When MgZnGeO4 (Imma) is calculated with PBEsol, the unit cell volume (28 atoms) is 289.8 Å³.
We ran PET-OMat-S (machine-learned potential) on Ni2VSb (Fm-3m) and found that its conventional cell volume (Z = 4) is 223.3 Å³ and its volume per atom is 13.95 Å³.
We ran LDA on AcNiGe3 (I4mm) and found that its unit-cell volume (10 atoms) is 187.0 Å³.
We ran LDA on In4PAsSb2 (Pmm2) and found that its volume of the conventional unit cell (8 atoms) is 238.8 Å³.